formula, symmetry, method, remark, result
Cl9Tl3W2, #160, r²SCAN+rVV10, -, unit cell volume (hexagonal axes) 1055 Å³; number of formula units Z 3; volume per atom 25.11 Å³
Cu2GePSr, #107, optB88-vdW, -, unit cell volume 182.8 Å³; number of formula units Z 2
Ni2Ta, #227, r²SCAN+rVV10, -, unit cell volume 300.0 Å³; number of atoms in the cell 24; volume per atom 12.50 Å³
ordered Na0.5Li0.5NbO3, #65, MACE-MPA-0 (machine-learned potential), -, unit cell volume (20 atoms) 242.9 Å³; volume per atom 12.15 Å³
cubic barium tin oxide, #221, rVV10, -, unit cell volume 73.51 Å³; number of atoms in the cell 5
Cu3MoO3, #65, DFT (r2SCAN), -, unit cell volume (Z = 20) 1771 Å³
CoTa, #129, PET-OMat-S (machine-learned potential), -, unit cell volume 57.73 Å³; number of atoms in the cell 4; volume per atom 14.43 Å³
Al2O5Sn, #164, r²SCAN+rVV10, -, unit cell volume 97.28 Å³; number of formula units Z 1; volume per atom 12.16 Å³
hexagonal boron nitride, -, optB86b-vdW, -, unit cell volume (4 atoms) 35.60 Å³
CdGa4O10Pb3, #1, SevenNet-0 (machine-learned potential), -, unit cell volume (Z = 1) 297.7 Å³
Ba4CCaCu2O9, #25, r²SCAN+U+rVV10, -, unit cell volume 271.8 Å³; number of atoms in the cell 17; volume per atom 15.99 Å³
AsGaSc2, #63, DFT (r2SCAN), -, unit cell volume 325.9 Å³; number of formula units Z 4; volume per atom 20.37 Å³
AlLiRe2, #216, DFT (r2SCAN), -, unit cell volume 218.1 Å³; number of atoms in the cell 16
TiCoPt2Al2, Pm, EAM (force field), doubtful: it relaxed to a cell whose proportions differ from the given one's by over 8%, unit cell volume 89.39 Å³; number of atoms in the cell 6; volume per atom 14.90 Å³
Bi6Fe2O18Ti3, #8, r²SCAN+U, -, unit cell volume (Z = 2) 762.7 Å³
SSeTi2, #164, MACE-MPA-0 (machine-learned potential), -, unit cell volume 255.2 Å³; number of formula units Z 4